Computed values

orthorhombic antimony selenide by r²SCAN+rVV10 -> magnetic moment 0.00 μB per formula unit
hexagonal Ca3Tm (space group P6_3/mmc, #194) by PBE (remark: 4f moments left out) -> net moment 0.00 μB/formula unit
monoclinic ZnCoP2O7 (space group P2_1/c, #14) by r²SCAN+U -> total magnetic moment 0.00 μB per formula unit
HfV3WOs (space group R3m) by r2SCAN -> net magnetic moment 0.00 μB/formula unit
hexagonal TaCl3 (tantalum trichloride) (space group P-62m, #189) by r²SCAN+rVV10 -> magnetic moment 0.00 μB per formula unit
Na3MnPu3S8 (space group R-3m) by r2SCAN -> total magnetic moment 18.0 μB per formula unit
monoclinic CaMn2P2 (space group P2_1/m, #11) by MS0 (remark: another spin order may be lower) -> total magnetic moment 4.29 μB per formula unit
cubic Na16In4SnTe12 (space group I23, #197) by HSE06 -> net moment 0.00 μB/formula unit